Computed values

## AsLi₂Tl in Fm3̄m, no. 225
MACE-MPA-0 (machine-learned potential) results
arithmetic mean of the Voigt and Reuss shear moduli: 13.82 GPa
VRH-averaged elastic modulus E: 37.24 GPa
elastic tensor component C11: 61.39 GPa
elastic tensor component C12: 30.26 GPa
elastic tensor component C44: 12.77 GPa
polycrystalline Poisson's ratio ν (Hill average): 0.347

## B₂K₃LuO₆ in Pnnm, no. 58
r²SCAN results
principal component of the electric field gradient at the lutetium site: 3.65 ×10²¹ V/m²
EFG asymmetry (Lu): 0.01
size of the Lu NMR quadrupolar coupling C_Q: 308 MHz
Lu NQR frequency ν_NQR (highest line): 66.1 MHz
principal component of the electric field gradient at the boron site: 2.60 ×10²¹ V/m²
EFG asymmetry (B): 0.01

## FeIr₆Rh₃ in P2₁/m, no. 11
r²SCAN results
cell volume per atom: 13.9 Å3/atom

## IrSn₂Sr in P2₁/m, no. 11
r²SCAN results
width of the photon-energy range with hyperbolic dispersion: 0.00 eV
average imaginary part of the interband relative permittivity (800–2500 nm): 26

## Li5Mn7O16 in Pnnm
r²SCAN+U results
E_form: -2.08 eV atom⁻¹

## AsO₄V in I4₁/amd, no. 141
rSCAN results
remark: doubtful: it includes the strain energy of another functional's geometry
E_form: -1.74 eV atom⁻¹

## CGaTi₂ MAX phase
LDA results
electronic DOS in a window of about ±0.2 eV centered on the Fermi energy: 0.350 states/eV per atom

## Hf3ZrO8 in P1
r²SCAN results
α_e: 3.36
e⁻ polaron binding energy: 271 meV
hole–LO-phonon Fröhlich coupling α_h: 3.34
hole polaron binding energy: 269 meV
m_pol (holes): 5.0 m_0

## Ca₂CoGe₃Pt₄ in P4̄m2, no. 115
r²SCAN results
principal component of the electric field gradient at the calcium site: 0.95 ×10²¹ V/m²
size of the Ca NMR quadrupolar coupling C_Q: 0.936 MHz
Ca NQR frequency ν_NQR (highest line): 0.192 MHz

## ErRh4Ge6 in I-42m
r²SCAN results
crystal density: 8.81 g cm⁻³
decomposition energy ΔE_d (compound minus competing phases): 31 meV atom⁻¹
density of states at the Fermi energy: 0.30 per eV per atom

## hexagonal CdSe(101̄0) grown on GeSb₂Te₄(0001)
r²SCAN+rVV10 results
work of separation: 0.336 J m-2
shortest interfacial contact distance: 3.11 Å
interfacial dipole shift: 0.610 eV

## Ag₄AuY in F4̄3m, no. 216
r²SCAN results
D(E_F) with spin-orbit interaction: 0.52 per eV per atom